First-principles data

TM gives CuRh2 (I4/mmm) a volume of 13.1 Å³/atom.
optPBE-vdW predicts that Li2PbGeS3Se (Cm) has a volume of 22.4 Å³/atom.